Computed values

[r2SCAN] Li3CeSe3 [R-3]: electron density-of-states effective mass = 31 m_0, Nc at room temperature = 4.3e+21 cm^-3, gap to the next-higher conduction band in the same spin channel = 0.00 eV, valence-band density-of-states effective mass = 37 m_0, effective density of states for holes at room temperature = 5.6e+21 cm^-3, splitting between the top valence band and the next same-spin band = 1.50 eV
[r2SCAN] Cs2GaH3P4O14 [#14]: G-modulus = 17.2 GPa, E = 43.4 GPa, Poisson coefficient = 0.26, density = 3.36 g/cc, bulk modulus = 28.8 GPa, universal elastic anisotropy index = 0.83
[r2SCAN] K2CaMg5Si8O22(OH)2 [#5]: ΔEf = -2.91 eV per atom
[r²SCAN+U] CuMgAs2O7 [#14]: distance to the convex hull = 2 meV/atom, density = 4.40 g/cc
[r²SCAN+rVV10] C19H38O7 [#1]: calculated minimum direct band gap = 5.10 eV
[r2SCAN] β-copper tetraborate: distance to the convex hull = 25 meV/atom, energy of cohesion = 6.30 eV per atom, density = 4.07 g/cc
[r2SCAN] Gd2Fe2I [#194]: net spin moment = 2.30 Bohr magnetons per atom
[r2SCAN] TiNb2Mn [#139]: elastic constant C11 = 235 GPa, elastic constant C12 = 190 GPa, elastic constant C13 = 135 GPa, elastic constant C33 = 216 GPa, elastic constant C44 = 60.8 GPa, elastic constant C66 = 85.8 GPa
[r²SCAN with HSE06 band edges] scheelite-type CaMoO4 [I41/a], Mn on Mo's site (remark: further charges may be stable): (0/1+) thermodynamic transition level above the valence band edge = 1.61 eV, (0/1+) thermodynamic transition level below the conduction band edge = 3.27 eV, (1−/0) thermodynamic transition level above the valence band edge = 2.57 eV, (1−/0) thermodynamic transition level below the conduction band edge = 2.31 eV
[OFR2] Y4BiSb3 [#65], at 1 GPa: density of states within about 0.2 eV of the Fermi energy = 0.125 states/eV per atom
[r2SCAN] La8Cu7O19 [#15]: incompressibility = 146 GPa
[r²SCAN+rVV10] CmSb3S6 [#11]: electron occupation of the 3p subshell per sulfur atom = 4.6, occupied S 3p band center relative to the valence band maximum = -2.76 eV